Calculated properties

Compound; Space group; Case; Theory; Remark; Result
Ga₂Ru; Fddd; electrons; r2SCAN + SOC; The undoped crystal's own electrons and holes change the coefficient by 10 μV/K or more up to 10¹⁸ per cm³ at 300 K, up to 10²⁰ at 600 K and up to 10²⁰ at 900 K, and the second set's often at heavier doping and lower temperature too. Those values, of which some even have their sign reversed, hang on the gap, and on giving electrons and holes the same relaxation time. HSE06 gives these bands a gap of 0.59 eV; "maximum S²σ/τ at 300 K 17 ×10¹⁰ W/(m K² s); maximum S²σ/τ at 600 K 52 ×10¹⁰ W/(m K² s); maximum S²σ/τ at 900 K 86 ×10¹⁰ W/(m K² s)"
AgMo₂O₈Y; C2/m; holes; r2SCAN + SOC; -; "maximum S²σ/τ at 300 K 12 ×10¹⁰ W/(m K² s); maximum S²σ/τ at 600 K 17 ×10¹⁰ W/(m K² s); maximum S²σ/τ at 900 K 17 ×10¹⁰ W/(m K² s)"
BrIn₅S₅; Pmn2₁; electrons; r2SCAN + SOC; -; "maximum S²σ/τ at 300 K 10 ×10¹⁰ W/(m K² s); maximum S²σ/τ at 600 K 19 ×10¹⁰ W/(m K² s); maximum S²σ/τ at 900 K 26 ×10¹⁰ W/(m K² s)"
ordered ZnTe₀.₅S₀.₅; P-4m2; electrons; HSE06 + SOC; -; maximum PF/τ at 900 K with a Seebeck coefficient of at least 100 μV/K in magnitude 8.5 ×10¹⁰ W/(m K² s)
ScAlN2; Pmc21; electrons; r2SCAN + SOC; -; "maximum S²σ/τ at 300 K 14 ×10¹⁰ W/(m K² s); maximum S²σ/τ at 600 K 36 ×10¹⁰ W/(m K² s); maximum S²σ/τ at 900 K 56 ×10¹⁰ W/(m K² s)"
CsCl-type FeTi; -; holes; HSE06 + SOC; -; "maximum S²σ/τ at 300 K 0.19 ×10¹⁰ W/(m K² s); maximum S²σ/τ at 600 K 1.6 ×10¹⁰ W/(m K² s); maximum S²σ/τ at 900 K 5.9 ×10¹⁰ W/(m K² s)"
Y4N2Se2S; C2/m; holes; r2SCAN + SOC; -; "maximum S²σ/τ at 300 K 6.9 ×10¹⁰ W/(m K² s); maximum S²σ/τ at 600 K 18 ×10¹⁰ W/(m K² s); maximum S²σ/τ at 900 K 33 ×10¹⁰ W/(m K² s)"
Li₂S₃Sn; C2/c; electrons; r2SCAN + SOC; -; maximum PF/τ at 300 K with a Seebeck coefficient of at least 100 μV/K in magnitude 8.7 ×10¹⁰ W/(m K² s)